Simulation summary

NbWMo2 in No. 225 was studied in GGA-PBEsol, where its orientationally averaged unscreened plasma frequency equals 7.703 eV, its ρ × λ (directional average) equals 7.047 10⁻¹⁶ Ω m², its ν_H equals 0.305, its polycrystalline P-wave velocity equals 5.909 km s⁻¹, its polycrystalline shear wave velocity equals 3.132 km s⁻¹ and its Debye characteristic temperature from elastic data equals 414.8 K. Within GGA-PBEsol, ZnIn2 in No. 225 is found to have an orientationally averaged unscreened plasma frequency of 8.600 eV, a ρ × λ (directional average) of 8.997 10⁻¹⁶ Ω m², a ν_H of 0.379, a polycrystalline P-wave velocity of 3.075 km s⁻¹, a polycrystalline shear wave velocity of 1.358 km s⁻¹ and a Debye characteristic temperature from elastic data of 160.7 K.